SevenNet-l3i5 (machine-learned potential) predicts that AuKCl2 (Amm2, no. 38) has a cell volume V (Z = 2) of 215.5 Å³ and a volume per atom of 26.94 Å³.
DFT-r2SCAN gives NaSe (P63/mmc) a cell volume V (8 atoms) of 201.6 Å³.
DFT-HSE06 predicts that alpha-RbN3 has a cell volume V of 309.9 Å³, a number of atoms in the cell of 16 and a volume per atom of 19.37 Å³.
DFT-r2SCAN gives LiCs2Sb (Cmcm, no. 63) a cell volume V (Z = 4) of 703.6 Å³ and a volume per atom of 43.97 Å³.
DFT-r2SCAN predicts that CoHf4Si (P4/mcc, no. 124) has a cell volume V (12 atoms) of 218.8 Å³.
DFT-PBE gives In2PSb (R-3m) a cell volume V (hexagonal axes) of 300.5 Å³ and a number of formula units Z of 3.
DFT-PBEsol predicts that FeW3 (Fm-3m) has a cell volume V of 233.7 Å³ and a number of atoms in the cell of 16.
DFT-PBE gives InPb (Pm-3m) a cell volume V of 59.13 Å³ and a number of atoms in the cell of 2.
DFT-PBE predicts that Ca4SeS3 (Pm-3m, no. 221) has a cell volume V of 194.9 Å³ and a number of formula units Z of 1.
DFT-PBEsol gives PbZn2AgBa (Imm2, no. 44) a cell volume V (Z = 2) of 244.0 Å³ and a volume per atom of 24.40 Å³.
DFT-r2SCAN gives InCu2Ta (Fm-3m, no. 225) a cell volume V (Z = 4) of 244.1 Å³.
rVV10 predicts that ZnTeMoO6 (P2_12_12, no. 18) has a cell volume V of 242.7 Å³, a number of atoms in the cell of 18 and a volume per atom of 13.48 Å³.
DFT-PBEsol gives Cu2GeSe3 (Cmc21) a cell volume V (24 atoms) of 507.2 Å³.
MS0 predicts that WSe3 (Imma) has a cell volume V of 367.2 Å³ and a number of atoms in the cell of 16.
MS2 gives LiTiRhPb (F-43m) a cell volume V (16 atoms) of 254.2 Å³.
DFT-HSE06 predicts that LuKO2 (R-3m, no. 166) has a cell volume V (hexagonal axes, Z = 3) of 184.3 Å³.
DFT-r2SCAN gives BaSr2RuSb2O6 (P3m1) a cell volume V (12 atoms) of 191.6 Å³ and a volume per atom of 15.97 Å³.
r²SCAN+U gives IrRh2MnO8 (Cmmm, no. 65) a cell volume V of 244.6 Å³ and a number of atoms in the cell of 24.
SevenNet-0 (machine-learned potential) predicts that SrGeP2O8 (C2/m, no. 12) has a cell volume V (24 atoms) of 305.1 Å³.
DFT-HSE06 gives BiSn4In4Sb3 (P-43m, no. 215) a cell volume V of 392.1 Å³, a number of formula units Z of 1 and a volume per atom of 32.68 Å³.
HSE06+D3 gives N8H32Te4Br23F (P4mm, no. 99) a cell volume V of 1178 Å³ and a number of formula units Z of 1.
r²SCAN+rVV10 predicts that V2CaO6 (C2/m, no. 12) has a cell volume V of 241.9 Å³ and a number of formula units Z of 2.
MEAM (force field) predicts that PtCu (C2) has a cell volume V of 163.6 Å³ and a number of atoms in the cell of 12.
DFT-r2SCAN gives CdNiTb (Cmcm, no. 63) a cell volume V (Z = 4) of 241.7 Å³.